First-principles data

K2PaTiTe4 (P2/m, monoclinic) was studied in r2SCAN+rVV10, where its cell volume V (Z = 1) equals 263.2 Å³. CaSe2O5 (C2/c, monoclinic) was studied in hybrid DFT (HSE06), where its cell volume V equals 530.7 Å³ and its number of formula units Z equals 4. rock-salt LiCl (Fm-3m, cubic) was studied in optB88-vdW, where its conventional cell volume (8 atoms) equals 136.0 Å³. Within DFT (PBEsol), TlCoF3 (P4/mmm, tetragonal) (remark: doubtful: it relaxed to a cell whose proportions differ from the given one's by over 8%) is found to have a cell volume V (Z = 1) of 68.22 Å³. Within DFT (PBEsol), K2CdSnCl6 (R-3) is found to have a unit cell volume (hexagonal axes, Z = 3) of 864.8 Å³. Within HSE06+D3, W (Im-3m) is found to have a volume of the conventional unit cell (2 atoms) of 30.66 Å³. MgIn2GeN4 (Pc) was studied in DFT (r2SCAN), where its cell volume V (Z = 2) equals 216.5 Å³ and its volume per atom equals 13.53 Å³. Within optPBE-vdW, NaAuBaTeSe (P2, monoclinic) is found to have a cell volume (Z = 2) of 335.3 Å³. Within DFT (r2SCAN), Lu(SeO3)F (P21/c) is found to have a cell volume V of 311.0 Å³ and a number of formula units Z of 4. V3In (P4/mmm) was studied in DFT (PBEsol), where its cell volume V (4 atoms) equals 59.32 Å³. ZnS (P3m1, trigonal) was studied in DFT (PBE), where its unit-cell volume equals 322.7 Å³, its number of atoms in the cell equals 16 and its volume per atom equals 20.17 Å³. ZrAs (Fm-3m, cubic) was studied in PET-OMAD-S (machine-learned potential), where its unit cell volume (8 atoms) equals 157.8 Å³ and its volume per atom equals 19.73 Å³.